Calculated properties

Within r²SCAN, Ti$_4$Au$_2$AlN$_2$ (0001) (No. 194) (slab: large) is found to have an E$_{ad}$ of F using r²SCAN of -0.06 eV.